Formula  Symmetry  Case  Functional  CO adsorption energy E_ads calculated within the random-phase approximation (RPA) [eV]
CaRuO3  Pnma  (010) surface, sites: 1  RPA, on RPBE's structures  -1.43